{"formula": "tetragonal FeTaO4", "sg": "I-4m2", "measured": "FeTaO4 (P42/mnm): ordered moment = 2.96 μB (for Fe, 77 K)", "xc": "r²SCAN0", "maximum local spin moment [Bohr magnetons]": 4.250}
{"formula": "orthorhombic HfZrMoTiO8", "sg": "P222", "case": "+0.8% uniaxial strain along [010]", "xc": "r²SCAN", "maximum local spin moment [Bohr magnetons]": 1.193, "ΔE vs. the undeformed cell [meV/atom]": 0.595, "uniaxial stress (+ tensile, − compressive) [GPa]": 2.196}
{"formula": "monoclinic PrVOSe2", "sg": "C2/m", "case": "-1.5% biaxial strain in the (001) plane", "xc": "HSE", "maximum local spin moment [Bohr magnetons]": 1.914}
{"formula": "monoclinic MnTi2Se4", "sg": "C2/m", "case": "spins 120° spiral", "xc": "GGA-PBEsol", "maximum local spin moment [Bohr magnetons]": 3.547, "ΔE vs. the calculation with initially parallel spins [meV per Mn atom]": 30.58, "density of states within about 0.4 eV of the Fermi energy [states/eV per atom]": 0.622}
{"formula": "rhombohedral La2NiAlO6", "sg": "R-3", "case": "spins alternating (10-11) planes", "xc": "HISS", "maximum local spin moment [Bohr magnetons]": 0.917}
{"formula": "Ba3FeSb2O6", "sg": "P-3m1", "xc": "r²SCAN", "remark": "not the ground state", "maximum local spin moment [Bohr magnetons]": 3.696}
{"formula": "EuCuOSe", "sg": "P4/nmm", "xc": "HSE", "maximum local spin moment [Bohr magnetons]": 5.898}
{"formula": "tetragonal Ba2CuSi2O7", "sg": "P-42_1m", "case": "at 2 GPa", "xc": "AK13", "maximum local spin moment [Bohr magnetons]": 0.683}
{"formula": "orthorhombic OsCl4", "sg": "Cmmm", "case": "+2% biaxial strain in the (001) plane", "xc": "HSE06+D3", "maximum local spin moment [Bohr magnetons]": 1.476, "ΔE vs. the undeformed cell [meV/atom]": 0.540, "mean in-plane stress σ∥ (positive = tensile) [GPa]": 0.319}
{"formula": "rhombohedral CsCrTe2", "sg": "R3m", "case": "at 1.5 GPa", "xc": "GGA-PBEsol", "maximum local spin moment [Bohr magnetons]": 3.041, "spin-orbit-induced magnetic anisotropy energy (positive for an easy axis) [meV/atom]": 0.073, "MCA energy density (+ easy axis, − easy plane) [MJ/m³]": 0.392, "mL (most magnetic element) [Bohr magnetons]": 0.038}
{"formula": "monoclinic CaCuF4", "sg": "P2_1/c", "xc": "r²SCAN", "maximum local spin moment [Bohr magnetons]": 0.787}
{"formula": "tetragonal CsK2RhO2", "sg": "I4/mmm", "case": "+3% biaxial strain in the (001) plane, other dimensions held", "xc": "vdW-DF-cx", "maximum local spin moment [Bohr magnetons]": 1.274}